Computed values

cubic V$_3$Zn$_3$N [Fd$\bar{3}$m, #227] by DFT (r2SCAN) => ρ$_{calc}$ 7.23 g/cm³, energy relative to the most stable decomposition products 48 meV per atom, atomization energy per atom 3.82 eV per atom, total density of states (TDOS) at E$_F$ 0.65 per eV per atom
monoclinic BaNi$_2$TiO$_6$ [Cm, #8] by r2SCAN+U => ρ$_{calc}$ 5.71 g/cm³, energy relative to the most stable decomposition products 39 meV per atom, total density of states (TDOS) at E$_F$ 0.10 per eV per atom
amorphous Si$_{28.2}$Al$_{6.2}$O$_{65.6}$ by r2SCAN+rVV10 (remark: a learned potential made the glass) => volumetric mass density 2.277 g/cm³, Young's modulus E 71.434 GPa, mean cation coordination number 4.015, mean bond length ⟨d⟩ 1.639 angstrom, formation energy relative to the pure elements -2.992 eV per atom
orthorhombic ScSi$_3$N$_5$ [Pnma, #62] by DFT (r2SCAN) => ρ$_{calc}$ 3.31 g/cm³, energy relative to the most stable decomposition products 71 meV per atom, atomization energy per atom 6.07 eV per atom
amorphous SiTeSe (atomic ratio Si:Te:Se = 32:63:5) by r2SCAN+rVV10 (remark: a learned potential made the glass) => volumetric mass density 4.329 g/cm³, Young's modulus E 16.419 GPa, average coordination number 2.650, mean bond length ⟨d⟩ 2.528 angstrom, formation energy relative to the pure elements -0.010 eV per atom
Sc3CoGa3 [C2/m] by DFT (r2SCAN) => ρ$_{calc}$ 5.24 g/cm³
rhombohedral CaCuSnS$_2$ [R$\bar{3}$m, #166] by DFT (r2SCAN) => ρ$_{calc}$ 4.11 g/cm³, energy relative to the most stable decomposition products 217 meV per atom, atomization energy per atom 3.99 eV per atom, total density of states (TDOS) at E$_F$ 0.35 per eV per atom
amorphous Ta$_{18.5}$Y$_{9.9}$Hf$_{3.5}$O$_{68.1}$ by r2SCAN+rVV10 (remark: a learned potential made the glass) => density d 7.42 g/cm³
rhombohedral MgSn$_3$As$_2$Br$_2$ [R$\bar{3}$m, #166] by r2SCAN+rVV10 => ρ$_{calc}$ 4.81 g/cm³, energy relative to the most stable decomposition products 112 meV per atom, atomization energy per atom 3.24 eV per atom, total density of states (TDOS) at E$_F$ 0.13 per eV per atom
monoclinic Ba$_2$Y$_2$Ni$_4$Ir$_3$ [C2/m, #12] by DFT (r2SCAN) => ρ$_{calc}$ 9.09 g/cm³, energy relative to the most stable decomposition products 114 meV per atom, atomization energy per atom 5.11 eV per atom, total density of states (TDOS) at E$_F$ 0.78 per eV per atom
cubic CuCo$_4$Se$_8$ [F$\bar{4}$3m, #216] by DFT (r2SCAN) => ρ$_{calc}$ 6.41 g/cm³, energy relative to the most stable decomposition products 27 meV per atom, atomization energy per atom 3.63 eV per atom, total density of states (TDOS) at E$_F$ 0.66 per eV per atom
KHg4 [I4/mmm], no spin by DFT (r2SCAN) => ρ$_{calc}$ 9.08 g/cm³, atomization energy per atom 0.74 eV per atom, total density of states (TDOS) at E$_F$ 0.419 per eV per atom
amorphous Ti$_{22.9}$Nb$_{8.9}$O$_{68.2}$ by r2SCAN+rVV10 (remark: a learned potential made the glass) => density d 4.09 g/cm³
anti-ReO3-type sodium nitride by DFT (r2SCAN) => ρ$_{calc}$ 1.32 g/cm³, atomization energy per atom 1.81 eV per atom, total density of states (TDOS) at E$_F$ 0.107 per eV per atom
monoclinic Ag$_2$AlF$_6$ [P2$_1$/c, #14] by DFT (r2SCAN) => ρ$_{calc}$ 4.69 g/cm³
tetragonal ScHfCN [P4/nmm, #129] by DFT (r2SCAN) => ρ$_{calc}$ 8.64 g/cm³, energy relative to the most stable decomposition products 31 meV per atom, atomization energy per atom 7.30 eV per atom, total density of states (TDOS) at E$_F$ 0.07 per eV per atom
orthorhombic Nb$_3$W$_2$SiB$_2$ [Fmm2, #42] by DFT (r2SCAN) => ρ$_{calc}$ 10.71 g/cm³, energy relative to the most stable decomposition products -26 meV per atom, atomization energy per atom 7.16 eV per atom, total density of states (TDOS) at E$_F$ 0.33 per eV per atom
VWMnB4 [Imm2] by DFT (r2SCAN) => ρ$_{calc}$ 9.02 g/cm³, energy relative to the most stable decomposition products 85 meV per atom, atomization energy per atom 6.31 eV per atom, total density of states (TDOS) at E$_F$ 0.32 per eV per atom
amorphous Al$_{28.1}$Si$_{7.2}$Ti$_{2.7}$O$_{62}$ by a learned potential => volumetric mass density 2.838 g/cm³, atomic density (N) 82.125 atoms/nm³, mean cation coordination number 4.442
orthorhombic yttrium orthoferrite by r2SCAN+U => ρ$_{calc}$ 5.67 g/cm³, energy relative to the most stable decomposition products -12 meV per atom; vs experiment: density 5.667 g/cm³ (perovskite, from unit-cell volume)
hexagonal La$_3$CoAlS$_7$ [P6$_3$, #173] by DFT (r2SCAN) => ρ$_{calc}$ 4.41 g/cm³
monoclinic ordered MgSnAs$_{0.5}$P$_{1.5}$ [C2, #5] by r2SCAN+rVV10 => ρ$_{calc}$ 3.71 g/cm³, energy relative to the most stable decomposition products 2 meV per atom, atomization energy per atom 3.44 eV per atom
triclinic LiCu$_7$Ga$_8$O$_{16}$ [P1, #1] by DFT (r2SCAN) => ρ$_{calc}$ 5.61 g/cm³, energy relative to the most stable decomposition products 157 meV per atom, atomization energy per atom 4.48 eV per atom
rhombohedral Si$_2$OI$_6$ [R$\bar{3}$, #148] by DFT (r2SCAN) => ρ$_{calc}$ 3.20 g/cm³, energy relative to the most stable decomposition products 51 meV per atom, atomization energy per atom 3.00 eV per atom